DFT results

| Formula | Symmetry | Case | Theory | Result |
|---|---|---|---|---|
| C2CoLiO6 | R-3 | - | PET-OMat-S (machine-learned potential) | lowest zone-center optical phonon frequency (negative if imaginary) 237.4 cm^-1 |
| monoclinic Ba$_{2}$Li$_{2}$S$_{5}$Zr | C2/m, No. 12 | under biaxial strain of +0.5% in the (001) plane | r²SCAN | lowest zone-center optical phonon frequency (negative if imaginary) 19.54 cm^-1; mean clamped-ion dielectric constant 5.348; static refractive index n(0) averaged over directions 2.312 |
| SiS | Cmc21 | +2% biaxial strain in the (010) plane | r2SCAN+D3(BJ) | lowest zone-center optical phonon frequency (negative if imaginary) 18.08 cm^-1 |
| IrCoNi2Al4 | I4mm | - | PET-OMat-S (machine-learned potential) | lowest zone-center optical phonon frequency (negative if imaginary) 126.9 cm^-1 |
| tetragonal GaPPt$_{5}$ | P4/mmm, No. 123 | fixed Pt$_{5}$SnP cell | PBEsol | lowest zone-center optical phonon frequency (negative if imaginary) 50.92 cm^-1 |
| Sc6FeAl2 | P-62m | - | MACE-MPA-0 (machine-learned potential) | lowest zone-center optical phonon frequency (negative if imaginary) 69.94 cm^-1 |
| LiNaMoSe4 | I-4 | - | PET-MAD-S 1.6 (machine-learned potential) | lowest zone-center optical phonon frequency (negative if imaginary) 13.67 cm^-1 |
| monoclinic S$_{3}$Se$_{3}$SnW$_{2}$ | Cm, No. 8 | under biaxial strain of +1.6% in the (001) plane | rVV10 | lowest zone-center optical phonon frequency (negative if imaginary) 36.37 cm^-1 |
| tetragonal Al$_{2}$CdGeN$_{4}$ | I-42m, No. 121 | - | r²SCAN | lowest zone-center optical phonon frequency (negative if imaginary) 159.5 cm^-1; Tr(κ$_{L}$)/3 at room temperature 56.29 W/m·K; basal-plane (⊥ c) lattice thermal conductivity at room temperature 59.86 W/m·K; κ$_{l}$,avg (300 K, no isotope scattering) 61.29 W/m·K |
| tetragonal LaPRh | I4$_{1}$md, No. 109 | uniaxial strain ∥ [110]: -2.4%, transverse dimensions constant | MACE-MPA-0 (machine-learned potential) | lowest zone-center optical phonon frequency (negative if imaginary) 71.43 cm^-1 |
| chalcopyrite magnesium silicon phosphide | - | +2% uniaxial deformation along [100] | PBEsol | lowest zone-center optical phonon frequency (negative if imaginary) 115.8 cm^-1; Tr(κ$_{L}$)/3 at room temperature 16.50 W/m·K; basal-plane (⊥ c) lattice thermal conductivity at room temperature 17.48 W/m·K; c-axis component of the lattice thermal conductivity tensor at room temperature 14.55 W/m·K; κ$_{l}$,avg (300 K, no isotope scattering) 16.82 W/m·K |
| tetragonal C$_{4}$Ti$_{4}$V | I4/m, No. 87 | - | PET-OMat-S (machine-learned potential) | lowest zone-center optical phonon frequency (negative if imaginary) 217.9 cm^-1 |